Ce2Al9C8 (R3m) was studied in r2SCAN, where its cell volume V (hexagonal axes, Z = 3) equals 711.9 Å³ and its volume per atom equals 12.49 Å³.
zinc-blende CdTe was studied in PET-OMat-S+D3(BJ) (machine-learned potential), where its cell volume V (Z = 4) equals 277.9 Å³.
Within EAM (force field), TiAuAl (P-6m2, No. 187) (remark: doubtful: it relaxed to a cell whose proportions differ from the given one's by over 8%) is found to have a cell volume V of 53.96 Å³ and a number of formula units Z of 1.
Within HSE06, HfGeO4 (I41/a) is found to have a cell volume V of 247.4 Å³, a number of atoms in the cell of 24 and a volume per atom of 10.31 Å³.
CdRh2Se4 (Fd-3m, No. 227) was studied in r2SCAN+rVV10, where its cell volume V equals 1208 Å³ and its number of atoms in the cell equals 56.
TaPtIn (F-43m, No. 216) was studied in PET-OMat-S (machine-learned potential), where its cell volume V equals 245.9 Å³ and its number of atoms in the cell equals 12.
FeMo7 (Im-3m, No. 229) was studied in SevenNet-0 (machine-learned potential), where its cell volume V equals 247.4 Å³ and its number of formula units Z equals 2.
Within rVV10, AgH4MoNSe4 (I-4) is found to have a cell volume V (22 atoms) of 404.7 Å³.
Within PBEsol, HfZrTi2O8 (I-4) is found to have a cell volume V of 252.7 Å³ and a number of formula units Z of 2.
ScNiSn (P-62m) was studied in r2SCAN, where its cell volume V (Z = 3) equals 157.8 Å³ and its volume per atom equals 17.53 Å³.
Within r2SCAN, Mn2Zr3S8 (C2/m, No. 12) is found to have a cell volume V (26 atoms) of 564.9 Å³.
Within PBEsol, CuB2O4 (C2/c) (remark: not the ground state) is found to have a cell volume V (28 atoms) of 222.7 Å³ and a volume per atom of 7.953 Å³.
Within r2SCAN, Ca3SbN (P63/mmc, No. 194) is found to have a cell volume V of 694.5 Å³ and a number of formula units Z of 6.
Y4Zr (I4/m, No. 87) was studied in rev-vdW-DF2, where its cell volume V (10 atoms) equals 289.9 Å³.
wurtzite ZnO (P63mc, No. 186) was studied in PET-OMAD-S (machine-learned potential), where its cell volume V equals 47.24 Å³ and its number of formula units Z equals 2.
Bi3Sb5O4S8 (Imm2, No. 44) was studied in r2SCAN+D3(BJ), where its cell volume V (Z = 2) equals 817.0 Å³.